{"formula": "Al2GeTi", "sg": "No. 51", "xc": "r2SCAN meta-GGA", "unit cell volume (Z = 2) [Å³]": 127.3}
{"formula": "Sn4AsF4Cl", "sg": "Cm", "xc": "rev-vdW-DF2", "cell volume V (Z = 2) [Å³]": 424.1, "volume per atom [Å³]": 21.20}
{"formula": "Fe3O4", "sg": "No. 74", "xc": "r²SCAN+rVV10", "cell volume V [Å³]": 289.8, "number of formula units Z": 4}
{"formula": "Heusler LiAg2In", "sg": "Fm-3m", "xc": "LAK", "cell volume V (16 atoms) [Å³]": 312.9, "volume per atom [Å³]": 19.56}
{"formula": "CaPZn", "sg": "No. 12", "xc": "r²SCAN0", "unit cell volume [Å³]": 254.5, "number of formula units Z": 4}
{"formula": "Br6K2LiSc", "sg": "No. 87", "xc": "r2SCAN meta-GGA", "volume of the unit cell [Å³]": 592.1, "number of formula units Z": 2}
{"formula": "MgInAlO4", "sg": "R3m", "xc": "MACE-MPA-0 (machine-learned potential)", "conventional cell volume (hexagonal axes, Z = 3) [Å³]": 242.3}
{"formula": "Be5N4Zn", "sg": "No. 156", "xc": "r2SCAN meta-GGA", "cell volume V [Å³]": 74.70, "number of atoms in the cell": 10}
{"formula": "BaAc2BeO5", "sg": "I4/mcm", "xc": "GGA-PBEsol", "cell volume V (36 atoms) [Å³]": 529.9, "volume per atom [Å³]": 14.72}
{"formula": "CuGa2Ru", "sg": "No. 123", "xc": "GAM", "cell volume (Z = 1) [Å³]": 54.98}
{"formula": "Ag9InSb2", "sg": "No. 187", "xc": "PET-OMAD-S (machine-learned potential)", "cell volume V (12 atoms) [Å³]": 226.3, "volume per atom [Å³]": 18.86}
{"formula": "As2Ga2In3P3", "sg": "No. 44", "xc": "PET-MAD-S 1.6 (machine-learned potential)", "unit cell volume [Å³]": 489.0, "number of atoms in the cell": 20}
{"formula": "CdCoFePb", "sg": "No. 99", "xc": "SevenNet-l3i5 (machine-learned potential)", "unit cell volume (4 atoms) [Å³]": 67.90}
{"formula": "Cs2H6Mn", "sg": "No. 186", "xc": "r2SCAN meta-GGA", "conventional cell volume [Å³]": 338.8, "number of formula units Z": 2}
{"formula": "F2I2O3W2", "sg": "No. 12", "xc": "r²SCAN+D4", "cell volume (18 atoms) [Å³]": 349.2, "volume per atom [Å³]": 19.40}
{"formula": "Ga2SeTe2", "sg": "No. 44", "xc": "GGA-PBEsol", "volume of the conventional unit cell (Z = 2) [Å³]": 288.4}
{"formula": "CaMg14Ta", "sg": "No. 187", "xc": "DFT-LDA", "unit-cell volume (16 atoms) [Å³]": 346.0, "volume per atom [Å³]": 21.62}
{"formula": "Al3Zn", "sg": "No. 12", "xc": "BEEF-vdW", "volume of the conventional unit cell [Å³]": 129.7, "number of atoms in the cell": 8}
{"formula": "InN17P10", "sg": "No. 8", "xc": "HSE06 hybrid DFT", "volume of the unit cell (56 atoms) [Å³]": 697.8}
{"formula": "Ni3Cd", "sg": "P63/mmc", "xc": "MACE-MPA-0 (machine-learned potential)", "conventional cell volume (Z = 2) [Å³]": 104.4}
{"formula": "CsK", "sg": "No. 123", "xc": "PBEsol+D3(BJ)", "unit cell volume [Å³]": 161.9, "number of atoms in the cell": 2}
{"formula": "GeNi", "sg": "No. 198", "xc": "WC", "volume of the conventional unit cell [Å³]": 101.9, "number of formula units Z": 4, "volume per atom [Å³]": 12.74}
{"formula": "Ir6NbTi5", "sg": "No. 71", "xc": "r2SCAN meta-GGA", "unit-cell volume [Å³]": 359.8, "number of formula units Z": 2, "volume per atom [Å³]": 14.99}
{"formula": "F6LiTa", "sg": "No. 148", "xc": "r2SCAN meta-GGA", "conventional cell volume (hexagonal axes) [Å³]": 319.4, "number of atoms in the cell": 24, "volume per atom [Å³]": 13.31}
{"formula": "VCrRu2", "sg": "P4/mmm", "xc": "PET-OMat-S (machine-learned potential)", "unit cell volume (4 atoms) [Å³]": 53.89}
{"formula": "AsNb3P5Ta2V", "sg": "No. 8", "xc": "r2SCAN meta-GGA", "volume of the conventional unit cell (Z = 2) [Å³]": 377.8, "volume per atom [Å³]": 15.74}
{"formula": "AgLiO4Sr2", "sg": "No. 123", "xc": "SevenNet-l3i5 (machine-learned potential)", "cell volume [Å³]": 115.2, "number of formula units Z": 1}
{"formula": "MoMn3Te4", "sg": "P-43m", "xc": "GGA-PBEsol", "remark": "doubtful", "volume of the unit cell (8 atoms) [Å³]": 199.1}
{"formula": "Al3Nb5", "sg": "No. 140", "xc": "r²SCAN+D3(BJ)-ATM", "volume of the unit cell (32 atoms) [Å³]": 545.2}
{"formula": "N3Nb2V", "sg": "No. 187", "xc": "r2SCAN meta-GGA", "unit cell volume (Z = 2) [Å³]": 121.7}
{"formula": "CaY2Po4", "sg": "C2/m", "xc": "r²SCAN+rVV10", "unit-cell volume [Å³]": 509.9, "number of atoms in the cell": 14}
{"formula": "NbNi3", "sg": "No. 11", "xc": "r2SCAN meta-GGA", "unit cell volume (Z = 4) [Å³]": 192.8, "volume per atom [Å³]": 12.05}